Simulation summary

When HoAl (Pbcm) is calculated with DFT (r2SCAN), the mean Bader charge on holmium atoms is 1.19 e and the mean Bader charge on aluminum atoms is -1.19 e.